Calculated properties

In₃S₈TiY₃ (R3̄m) / HSE06+SOC / Seebeck coefficient α at 300 K without doping: 217 μV/K / Seebeck coefficient α at 600 K without doping: 154 μV/K / Seebeck coefficient α at 900 K without doping: 137 μV/K
Al₂CaSi₂ (P3̄m1) / HSE06+SOC / intrinsic Saa(300 K): -53 μV/K / intrinsic Saa(600 K): -72 μV/K / intrinsic Saa(900 K): -79 μV/K / Sc (undoped, 300 K): 32 μV/K / Sc (undoped, 600 K): 76 μV/K / Sc (undoped, 900 K): 91 μV/K
Cu2Ga2Te3Se (C2) / r2SCAN+SOC (remark: The undoped crystal's own electrons and holes change the coefficient by 10 μV/K or more up to 10¹⁹ per cm³ at 900 K, and the second set's often at heavier doping and lower temperature too. Those values hang on the gap, and on giving electrons and holes the same relaxation time. r2SCAN usually makes a gap too narrow. HSE06 gives these bands a gap of 1.19 eV) / thermoelectric power of the undoped crystal along its lowest-resistivity direction at 300 K: -753 μV/K / thermoelectric power of the undoped crystal along its lowest-resistivity direction at 600 K: -376 μV/K / thermoelectric power of the undoped crystal along its lowest-resistivity direction at 900 K: -252 μV/K / undoped Seebeck coefficient along the second-best conducting direction at 300 K: -692 μV/K / undoped Seebeck coefficient along the second-best conducting direction at 600 K: -336 μV/K / undoped Seebeck coefficient along the second-best conducting direction at 900 K: -224 μV/K
Te2Se (R3m) / r2SCAN+SOC (remark: The undoped crystal's own electrons and holes change the coefficient by 10 μV/K or more up to 10¹⁹ per cm³ at 600 K and up to 10²⁰ at 900 K, and the second set's often at heavier doping and lower temperature too. Those values, of which some even have their sign reversed, hang on the gap, and on giving electrons and holes the same relaxation time. r2SCAN usually makes a gap too narrow. HSE06 gives these bands a gap of 0.41 eV) / Seebeck coefficient α at 300 K without doping: -54 μV/K / Seebeck coefficient α at 600 K without doping: -24 μV/K / Seebeck coefficient α at 900 K without doping: -21 μV/K
CaSc2Te4 (P2/m) / HSE06+SOC / undoped Seebeck coefficient along the third-best conducting direction at 300 K: 106 μV/K / undoped Seebeck coefficient along the third-best conducting direction at 600 K: -33 μV/K / undoped Seebeck coefficient along the third-best conducting direction at 900 K: -78 μV/K
Cu₂MgS₂Se₂Si (Fmm2) / r2SCAN+SOC / Seebeck coefficient α at 900 K without doping: -629 μV/K
BaBi₂O₆Sr (P2₁) / r2SCAN+SOC (remark: The undoped crystal's own electrons and holes change the coefficient by 10 μV/K or more up to 10¹⁸ per cm³ at 600 K and up to 10¹⁹ at 900 K, and the second set's often at heavier doping and lower temperature too. Those values, of which some even have their sign reversed, hang on the gap, and on giving electrons and holes the same relaxation time. r2SCAN usually makes a gap too narrow. HSE06 gives these bands a gap of 1.00 eV) / Seebeck coefficient α at 600 K without doping: -186 μV/K / Seebeck coefficient α at 900 K without doping: -143 μV/K
As₂Se₂Te (R3m) / r2SCAN+SOC (remark: The undoped crystal's own electrons and holes change the coefficient by 10 μV/K or more up to 10¹⁸ per cm³ at 600 K and up to 10¹⁹ at 900 K, and the second set's often at heavier doping and lower temperature too. Those values, of which some even have their sign reversed, hang on the gap, and on giving electrons and holes the same relaxation time. r2SCAN usually makes a gap too narrow. HSE06 gives these bands a gap of 0.69 eV) / Seebeck coefficient α at 300 K without doping: -120 μV/K / Seebeck coefficient α at 600 K without doping: -91 μV/K / Seebeck coefficient α at 900 K without doping: -77 μV/K
Ag₂BaS₃SnTe (P1) / HSE06+SOC / thermoelectric power of the undoped crystal along its lowest-resistivity direction at 900 K: 123 μV/K / undoped Seebeck coefficient along the second-best conducting direction at 900 K: 45 μV/K / undoped Seebeck coefficient along the third-best conducting direction at 600 K: -357 μV/K / undoped Seebeck coefficient along the third-best conducting direction at 900 K: -127 μV/K
delafossite CuInO₂ / HSE06+SOC / Seebeck coefficient α at 900 K without doping: -577 μV/K
AgI₂Tl (I4/mcm) / r2SCAN+SOC / Seebeck coefficient α at 900 K without doping: -569 μV/K
NbO₂ (I4₁/a) / r2SCAN+SOC (remark: The undoped crystal's own electrons and holes change the coefficient by 10 μV/K or more up to 10¹⁹ per cm³ at 600 K and up to 10²⁰ at 900 K, and the second set's often at heavier doping and lower temperature too. Those values, of which some even have their sign reversed, hang on the gap, and on giving electrons and holes the same relaxation time. r2SCAN usually makes a gap too narrow. HSE06 gives these bands a gap of 1.27 eV) / intrinsic Saa(300 K): -877 μV/K / intrinsic Saa(600 K): -502 μV/K / intrinsic Saa(900 K): -367 μV/K / Sc (undoped, 300 K): 136 μV/K / Sc (undoped, 600 K): 7 μV/K / Sc (undoped, 900 K): -40 μV/K
Ag2PdO2 (Immm) / HSE06+SOC / Seebeck coefficient α at 600 K without doping: -143 μV/K / Seebeck coefficient α at 900 K without doping: -144 μV/K
TeZn (P6₄22) / HSE06+SOC / Seebeck coefficient α at 900 K without doping: -225 μV/K
NaSb (P2₁/c) / r2SCAN+SOC (remark: The undoped crystal's own electrons and holes change the coefficient by 10 μV/K or more up to 10¹⁸ per cm³ at 600 K and up to 10¹⁹ at 900 K, and the second set's often at heavier doping and lower temperature too. Those values, of which some even have their sign reversed, hang on the gap, and on giving electrons and holes the same relaxation time. r2SCAN usually makes a gap too narrow. HSE06 gives these bands a gap of 0.89 eV) / thermoelectric power of the undoped crystal along its lowest-resistivity direction at 600 K: -199 μV/K / thermoelectric power of the undoped crystal along its lowest-resistivity direction at 900 K: -230 μV/K / undoped Seebeck coefficient along the second-best conducting direction at 600 K: -261 μV/K / undoped Seebeck coefficient along the second-best conducting direction at 900 K: -75 μV/K / undoped Seebeck coefficient along the third-best conducting direction at 600 K: -254 μV/K / undoped Seebeck coefficient along the third-best conducting direction at 900 K: -193 μV/K
Ag2HgSiSe3S (Cm) / HSE06+SOC / Seebeck coefficient α at 600 K without doping: -659 μV/K / Seebeck coefficient α at 900 K without doping: -454 μV/K